We ran r2SCAN on YPt6Sn (#123) and found that its N(EF) including spin-orbit coupling is 0.50 per eV per atom.
When BiCrSe2 (P21/m) is calculated with r2SCAN+rVV10, the N(EF) including spin-orbit coupling is 0.19 per eV per atom.